r2SCAN+rVV10 gives the Mg(10-10)/ML MoTe$_2$ junction a unrelaxed work of separation of 0.517 J/m², a spacing of 2.88 Å and a work function of the contact of 3.79 eV.
r2SCAN+rVV10 predicts that monolayer ZrSe2 on Td-WTe2 has a unrelaxed work of separation of 0.262 J/m², a spacing of 3.391 Å, a work function of the contact of 4.515 eV and a change of vacuum level on adding the sheet of 0.666 eV.
r2SCAN+rVV10 predicts that the TaS$_2$/ML MoSi$_2$N$_4$ junction has a unrelaxed work of separation of 0.322 J/m², a spacing of 3.30 Å, a work function of the contact of 6.13 eV and a change of vacuum level on adding the sheet of -0.682 eV.
r2SCAN+rVV10 gives monolayer SnS on RuO2(110) (remark: the sheet didn't stay whole) a unrelaxed work of separation of 1.729 J/m², a spacing of 1.596 Å, a work function of the contact of 5.483 eV and a change of vacuum level on adding the sheet of -1.196 eV.